First-principles data

LaMgIr in P-62m was studied in DFT (r2SCAN), where its unit cell volume (9 atoms) equals 202.1 Å³.
Within DFT (r2SCAN), zirconium molybdenum nitride (ZrMo2N4) in C2/c is found to have a unit cell volume of 325.4 Å³, a number of formula units Z of 4 and a volume per atom of 11.62 Å³.
the Ca-La-Os compound Ca11La7Os2 in Amm2 was studied in DFT (r2SCAN), where its unit cell volume equals 1597 Å³, its number of atoms in the cell equals 40 and its volume per atom equals 39.92 Å³.
Within PET-MAD-S 1.6 (machine-learned potential), the Au-Ga compound Au6Ga in R-3 is found to have a conventional cell volume (hexagonal axes) of 368.6 Å³ and a number of atoms in the cell of 21.
GdEuB12 in Fm-3m was studied in PBE+U, where its unit cell volume (56 atoms) equals 567.8 Å³.
Sc2AuGa3 in P3m1 was studied in hybrid DFT (HSE06), where its volume of the unit cell equals 110.3 Å³ and its number of atoms in the cell equals 6.
Within DFT-PBE, vanadium tin oxide (VSnO4) in Pnc2 is found to have a volume of the conventional unit cell of 134.8 Å³, a number of atoms in the cell of 12 and a volume per atom of 11.24 Å³.
Within DFT (r2SCAN), TiBe2C2 in P-3m1 is found to have a cell volume (5 atoms) of 40.70 Å³.
Within r2SCAN+D3(BJ), copper(I) fluoride in I4/mmm is found to have a unit cell volume of 91.53 Å³ and a number of atoms in the cell of 8.
cesium cadmium tin bromide (Cs2CdSnBr6) in Fm-3m was studied in DFT-PBEsol, where its cell volume V equals 1422 Å³, its number of atoms in the cell equals 40 and its volume per atom equals 35.55 Å³.
Within DFT (r2SCAN), the Y-Co-Al compound Y2CoAl8 in P4/mmm is found to have a unit cell volume of 195.8 Å³ and a number of formula units Z of 1.
Within DFT (r2SCAN), mercury nickel fluoride (HgNiF6) in R-3m is found to have a cell volume (hexagonal axes, Z = 3) of 277.0 Å³.